Calculated properties

| Formula | Theory | Remark | Result |
|---|---|---|---|
| Ag0.5K0.5TaO3/Bi0.5La0.5GaO3 heterojunction, strained to Ag0.5K0.5TaO3 (001) | a dielectric-dependent hybrid + spin-orbit coupling | this method failed a lab check: barrier for electrons | ΔE$_{c}$ (Bi0.5La0.5GaO3 relative to Ag0.5K0.5TaO3) 1.027 eV |
| In0.9375Ga0.0625As/In0.3125Al0.25Ga0.4375As0.3125Sb0.6875 on In0.9375Al0.0625As(001) | HSE06 + spin-orbit coupling | - | ΔE$_{c}$ (In$_{0.3125}$Al$_{0.25}$Ga$_{0.4375}$As$_{0.3125}$Sb$_{0.6875}$ relative to In$_{0.9375}$Ga$_{0.0625}$As) 0.825 eV; ΔE$_{v}$ (In$_{0.9375}$Ga$_{0.0625}$As relative to In$_{0.3125}$Al$_{0.25}$Ga$_{0.4375}$As$_{0.3125}$Sb$_{0.6875}$) -0.423 eV; calculated E$_{g}$(In$_{0.9375}$Ga$_{0.0625}$As) 0.315 eV; calculated E$_{g}$(In$_{0.3125}$Al$_{0.25}$Ga$_{0.4375}$As$_{0.3125}$Sb$_{0.6875}$) 0.717 eV |
| β-Al$_{0.25}$In$_{0.25}$Ga$_{1.5}$O$_{3}$/β-Ga$_{1.75}$Al$_{0.25}$O$_{3}$ heterojunction, strained to β-Al$_{0.25}$In$_{0.25}$Ga$_{1.5}$O$_{3}$ ($\bar{2}$01) | a dielectric-dependent hybrid + spin-orbit coupling | - | ΔE$_{c}$ (β-Ga1.75Al0.25O3 relative to β-Al0.25In0.25Ga1.5O3) 0.00870 eV; calculated E$_{g}$(β-Al$_{0.25}$In$_{0.25}$Ga$_{1.5}$O$_{3}$) 4.95 eV; calculated E$_{g}$(β-Ga1.75Al0.25O3) 5.05 eV |
| potassium tantalate/CaHf$_{0.25}$Zr$_{0.75}$O$_{3}$ heterojunction, strained to Ba$_{0.5}$Pb$_{0.5}$SnO$_{3}$ (001) | a dielectric-dependent hybrid + spin-orbit coupling | this method failed a lab check: barrier for electrons | ΔE$_{c}$ (CaHf0.25Zr0.75O3 relative to KTaO3) 2.041 eV |